First-principles data

With HSE, we obtain for MgZr(BO3)2 (space group R-3) (temperature: 300) a lattice thermal conductivity along c at 300 K by the Boltzmann equation in HSE06 of 7.00 W/(m K).